Computed values

At the AFQMC on cohesion (against r2SCAN) level, tetragonal Sr₂ZnMoO₆ shows a change in cohesive energy on going from DFT to auxiliary-field QMC of -0.04 eV/atom.
At the AFQMC on cohesion (against r2SCAN) level, hexagonal LiCaP (P-6m2) shows a change in cohesive energy on going from DFT to auxiliary-field QMC of -0.09 eV/atom.
At the AFQMC on cohesion (against r2SCAN) level, trigonal Li₂BaTe₂ (P-3m1) shows a change in cohesive energy on going from DFT to auxiliary-field QMC of 0.04 eV/atom.